r²SCAN run on Nb6V3O11 in P-3m1 finished: unit cell volume = 227.4 Å³, number of formula units Z = 1, volume per atom = 11.37 Å³
r²SCAN run on CaLaPd6 in P4/mmm finished: unit cell volume = 285.6 Å³, number of atoms in the cell = 16